Computed values

Formula & Symmetry & System & Theory & Remark & Result \\
\hline
Ba2YAg5S6 & C2/m & electrons & r2SCAN+SOC & - & S at carrier concentration 1e+18 cm⁻³ and T = 600 K -539 μV K⁻¹; S at carrier concentration 1e+19 cm⁻³ and T = 600 K -343 μV K⁻¹; S at carrier concentration 1e+20 cm⁻³ and T = 600 K -164 μV K⁻¹; S at carrier concentration 1e+21 cm⁻³ and T = 600 K -37 μV K⁻¹ \\
Pt2Cu & Cmcm & - & r2SCAN & - & interband imaginary permittivity ε″ at 3 eV 12; interband imaginary permittivity ε″ at 5 eV 4.9 \\
Sr2Au2AsP & Amm2 & - & PET-OMat-S (machine-learned potential) & - & excess enthalpy over a mechanical mixture of Cmc21 SrAuP and Cmc21 SrAuAs 1.547 meV per atom \\
CuMgO2 & I4_1/amd & - & r2SCAN+U & - & convex hull distance ΔE_hull 31 meV per atom; density 5.15 g/cm3 \\
TiTa2Au & P4mm & - & r2SCAN & - & shortest Ta–Ta distance 2.79 angstrom; shortest Ti–Ta distance 2.81 angstrom; shortest Ti–Au distance 2.82 angstrom \\
SrIr2Si2 & I4/mmm & ε = +3% along [100], all other strain components zero & r2SCAN & - & density of states within about 0.2 eV of the Fermi energy 0.242 states/eV per atom; strain energy E_s 13.89 meV per atom; σ_uniaxial (tensile > 0) 8.190 GPa \\
Nb2CAs MAX phase & - & - & r2SCAN & - & mean Nb on-site force constant 236 N/m; mean C on-site force constant 217 N/m; mean As on-site force constant 192 N/m \\
amorphous germanium-antimony-tellurium (34 at.% Ge, 12 at.% Sb and 54 at.% Te) & - & - & r2SCAN+rVV10 & a learned potential made the glass & harmonic vibrational heat capacity per unit mass at 100 K 0.186 J/(g K); harmonic vibrational heat capacity per unit mass at 150 K 0.208 J/(g K); harmonic vibrational heat capacity per unit mass at 200 K 0.217 J/(g K); harmonic vibrational heat capacity per unit mass at 250 K 0.222 J/(g K); harmonic vibrational heat capacity per unit mass at room temperature 0.224 J/(g K); harmonic vibrational heat capacity per unit mass at 400 K 0.227 J/(g K) \\
Ta5NbC3 & P31m & - & optB86b-vdW & - & ΔH_f -0.63 eV/atom \\
Rb2MgFeH6 & P-3m1 & neutral H vacancy, 60-atom cell & PBEsol & - & theoretical largest energy gap near the Fermi level 0.555 eV; theoretical E_gap (HOMO-LUMO) 0.555 eV \\
cubic dysprosium oxide & - & Cr interstitial (Cr_i) & HSE06 & further charges may be stable & zero-phonon transition energy for hole capture by the q = +2 defect 3.01 eV; d_FC (hole capture, initial charge state +2) 1.81 eV; avg. phonon energy (h⁺ capture at q = +2) 48 meV; lower bound on the HR factor for hole capture at charge +2 37.5; classical barrier for nonradiative hole capture in charge state +2 0.20 eV; peak emission energy E_em for hole capture at charge +2 (if radiative) 1.20 eV \\
VCrIrAl & F-43m & - & r2SCAN & - & 3p orbital population per Al atom (occupied states) 2.5; occupied Al 3p band centre relative to E_F -4.09 eV \\
C19H20O & Cmc21 & Cl on O's site, in equilibrium with the phases into which the crystal would decompose & r2SCAN+rVV10 with HSE06 band edges & - & midgap formation energy 1.41 eV \\
tetragonal Ni2B(110) on rhombohedral Al2O3(0001) & - & - & r2SCAN+rVV10 & this method failed a lab check: work of separation & work of interfacial separation 1.77 J m-2 \\
Tl2HgSnS4 & I-42m & - & r2SCAN & - & shear modulus G 11 GPa; modulus of elasticity in tension 28 GPa \\
SrPt(SO4)2 & C2/m & - & r2SCAN & - & mean Sr Bader volume 17.1 Å³; mean Pt Bader volume 23.1 Å³; mean S Bader volume 3.5 Å³; mean O Bader volume 15.2 Å³ \\
CaRhAl5 & P4/mmm & - & r2SCAN & - & volume 18.1 Å³/atom \\
LaSnSbO6 & P312 & - & r2SCAN & - & optical dielectric constant 3.69; phonon contribution to the static permittivity 9.94; RI 1.92; Δn 0.077; normal-incidence reflectivity from ε_∞ 0.099; electronic part of the polarisability (α_el) 14.5 Å³ per formula unit \\
Cs2Rb2HgSb2 & R-3m & - & r2SCAN+rVV10 & - & magnitude of e²qQ/h at the Rb site 17.7 MHz; position of the highest-frequency peak in the rubidium NQR spectrum 8.84 MHz; EFG V_zz (Sb) 23.1 ×10²¹ V/m²; η_Q(Sb) 0.00; magnitude of e²qQ/h at the Sb site 303 MHz; position of the highest-frequency peak in the antimony NQR spectrum 90.8 MHz \\
Rb2YBiSe4 & P2/m & T = 600 K & r2SCAN+rVV10 & - & lattice contribution to the thermal conductivity along a within one grain of size 100 nm 0.88 W/(m K); b-axis κ_ph within one 100 nm crystallite 1.1 W/(m K); c-axis lattice thermal conductivity of a single 100 nm grain 0.66 W/(m K) \\
Ca3BrCl5 & Amm2 & - & r2SCAN & - & density 2.826 g/cm3; ⟨d_NN⟩ 2.834 angstrom; a 4.354 angstrom; unit cell dimension b 12.15 angstrom; c 8.384 angstrom; mean Ca-site bond distance (CN = 9) 3.093 angstrom \\
Ge3STe2 & Cm & - & PBEsol & - & softest optical mode frequency at q = 0 (negative if unstable) 51.32 1/cm \\
C10H12O8 & P-1 & pressure: 2 GPa & HSE06+BSE & - & binding energy of the lowest Q = 0 exciton 2.365 eV; photon energy of the first optically allowed exciton resonance 3.090 eV \\
CdSnS2 & Amm2 & - & r2SCAN+rVV10 & - & ΔH_f -0.53 eV/atom \\
MnCoGe & P-62m & - & r2SCAN & - & 3d orbital population per Mn atom (occupied states) 5.7; occupied Mn 3d band centre relative to E_F -2.45 eV; 3d orbital population per Co atom (occupied states) 8.0; occupied Co 3d band centre relative to E_F -1.71 eV; 4s orbital population per Ge atom (occupied states) 1.5; occupied Ge 4s band centre relative to E_F -9.45 eV \\
Ta6Co16Si7 & Fm-3m & - & r2SCAN & - & mean Ta Bader volume 14.1 Å³; mean Co Bader volume 11.4 Å³; mean Si Bader volume 10.9 Å³ \\
Rb3TbEr2S6 & C2/m & - & r2SCAN+rVV10 & 4f levels left out & convex hull distance ΔE_hull 1 meV per atom; density 4.90 g/cm3 \\
strontium disilicide & P6_3/mmc & - & PBEsol & - & softest optical mode frequency at q = 0 (negative if unstable) 77.51 1/cm; phonon-limited in-plane resistivity ρ_ab at room temperature 23.50 μΩ cm; c-axis electron-phonon resistivity at room temperature 50.47 μΩ cm; electron-phonon interaction constant lambda 0.575; 300 K electron mean free path 5.916 nm \\
beta-lithium hexafluorovanadate(III) & - & neutral Li vacancy defect (Va_Li) (site 5 of 5), supercell size: 60 atoms & r2SCAN+rVV10 & - & total spin moment per cell 11 μ_B; largest atomic spin magnetic moment 1.585 μ_B \\
YFeB14 & Imma & - & r2SCAN & - & shear modulus G 193 GPa; modulus of elasticity in tension 446 GPa; Poisson's ratio (μ) 0.15; density 3.86 g/cm3; inverse volume compressibility 214 GPa; elastic anisotropy index Aᵁ 0.06 \\
ordered Zr0.5Ti0.5PdCuAl & P-4m2 & - & r2SCAN & - & shortest Cu–Al distance 2.63 angstrom; shortest Ti–Cu distance 2.63 angstrom; shortest Pd–Al distance 2.64 angstrom; shortest Ti–Pd distance 2.64 angstrom; shortest Zr–Pd distance 2.75 angstrom \\
Mg2AgIn & Pmm2 & - & r2SCAN & - & CIELAB lightness L* 90; a* (CIELAB colour) 0.00; b* value 1; colour coordinate C* (CIELAB) 1 \\